First-principles data

PBEsol+DMFT run on Ru2Co11NiZn2 (space group I4/mmm) finished: Sommerfeld constant = 136.10 mJ/(mol K²)
DFT-r2SCAN run on Mg6InGa (space group C2/m, monoclinic) finished: energy above the convex hull = 42 meV per atom, E_coh per atom = 2.01 eV per atom, total density of states (TDOS) at E_F = 0.39 per eV per atom, bare linear specific-heat coefficient γ_b = 7.44 mJ/(mol K²), ρ = 3.22 g/cm3
PET-OMAD-S (machine-learned potential) run on PtCuAl2 (space group Fm-3m, cubic) finished: lowest ω_opt(Γ) (< 0 if imaginary) = 90.33 cm-1, average linear thermal expansion coefficient at 300 K = 19.08 ppm/°C, Grüneisen coefficient at a temperature of 300 K = 3.109, C_p at 300 K = 97.16 J/(mol K), absolute entropy at 298.15 K = 141.88 J/(mol K)
DFT-r2SCAN run on La4AgSnO (space group Cmcm) finished: energy above the convex hull = 63 meV per atom, E_coh per atom = 4.74 eV per atom, total density of states (TDOS) at E_F = 0.49 per eV per atom, bare linear specific-heat coefficient γ_b = 8.05 mJ/(mol K²), ρ = 6.53 g/cm3, E_form (SOC) = -1.215 eV per atom
DFT-r2SCAN run on Hf2Mn3Ge (space group R-3m) finished: energy above the convex hull = 91 meV per atom, E_coh per atom = 4.70 eV per atom, total density of states (TDOS) at E_F = 0.72 per eV per atom, bare linear specific-heat coefficient γ_b = 10.14 mJ/(mol K²), ρ = 10.45 g/cm3, E_form (SOC) = -0.324 eV per atom
DFT-r2SCAN run on B2 cobalt aluminide (CoAl) finished: average linear thermal expansion coefficient at 300 K = 8.444 ppm/°C, Grüneisen coefficient at a temperature of 300 K = 1.600, C_p at 300 K = 43.30 J/(mol K), absolute entropy at 298.15 K = 40.10 J/(mol K) [experimental value: standard entropy 54.4 J/(mol K) (cubic, 298 K)]
DFT-r2SCAN run on MnPd4In3 (space group P4/mmm, tetragonal) finished: energy above the convex hull = 7 meV per atom, E_coh per atom = 3.91 eV per atom, total density of states (TDOS) at E_F = 0.38 per eV per atom, bare linear specific-heat coefficient γ_b = 7.04 mJ/(mol K²), ρ = 10.17 g/cm3
PBEsol+DMFT run on Ta3VN5 (space group Cm, monoclinic) finished: Sommerfeld constant = 12.492 mJ/(mol K²)
DFT-r2SCAN run on Li5AlS4 (space group P21/m, monoclinic) finished: S_vib at 50 K = 13 J/(mol K), S_vib at 100 K = 55 J/(mol K), S_vib at 200 K = 153 J/(mol K), S_vib at 298 K = 232 J/(mol K), S_vib at 600 K = 391 J/(mol K), S_vib at 1000 K = 516 J/(mol K)
PBEsol+DMFT run on CoPt12Ni3 (space group P4/mmm) finished: Sommerfeld constant = 157.17 mJ/(mol K²)
DFT-r2SCAN run on TiTa2Nb5 (space group I4/mmm) finished: energy above the convex hull = 30 meV per atom, E_coh per atom = 6.57 eV per atom, total density of states (TDOS) at E_F = 1.54 per eV per atom, bare linear specific-heat coefficient γ_b = 29.04 mJ/(mol K²), ρ = 10.11 g/cm3, E_form (SOC) = 0.024 eV per atom
r²SCAN+U run on TiGeMoO6 (space group P-31c, trigonal) finished: molar heat capacity at constant volume at 50 K = 13.5 J/(mol K), molar heat capacity at constant volume at 100 K = 51.3 J/(mol K), molar heat capacity at constant volume at 200 K = 124.2 J/(mol K), molar heat capacity at constant volume at 298 K = 164.7 J/(mol K), molar heat capacity at constant volume at 600 K = 206.1 J/(mol K), molar heat capacity at constant volume at 1000 K = 217.8 J/(mol K)